Computed values

According to r2SCAN, cesium calcium orthophosphate (space group P21/m) has a magnitude of e²qQ/h at the Ca site of 1.64 MHz, a highest pure quadrupole resonance frequency of calcium of 0.339 MHz, a principal EFG component V_zz at the P site of -0.85 ×10²¹ V/m² and a phosphorus electric field gradient (EFG) asymmetry parameter of 0.87.
At the r2SCAN+rVV10 level, ordered KI0.5Br0.5 (space group R-3m) shows a magnitude of e²qQ/h at the I site of 54.8 MHz, a highest pure quadrupole resonance frequency of iodine of 16.4 MHz, a principal EFG component V_zz at the Br site of -1.76 ×10²¹ V/m², a bromine electric field gradient (EFG) asymmetry parameter of 0.00, a magnitude of e²qQ/h at the Br site of 13.2 MHz and a highest pure quadrupole resonance frequency of bromine of 6.59 MHz.
At the r2SCAN level, Li2BiPaO6 (space group R-3) shows a magnitude of e²qQ/h at the O site of 5.75 MHz and a highest pure quadrupole resonance frequency of oxygen of 1.72 MHz.
According to r2SCAN, CaAlIrO6 (space group P-31c) has a magnitude of e²qQ/h at the Al site of 1.70 MHz, a highest pure quadrupole resonance frequency of aluminum of 0.452 MHz, a principal EFG component V_zz at the O site of 6.73 ×10²¹ V/m², an oxygen electric field gradient (EFG) asymmetry parameter of 0.39, a magnitude of e²qQ/h at the O site of 4.16 MHz and a highest pure quadrupole resonance frequency of oxygen of 1.21 MHz.